DFT results

Task: estimate the PBEsol result for Cr in dilute solid solution in Ta11CrGe24 in C222, No. 21.
Answer: impurity solution enthalpy 0.34 eV, dopant ΔH_sol at saturation 0.56 eV, volume change per dopant atom -5.1 Å3 and Eb (solute–vacancy) 0.20 eV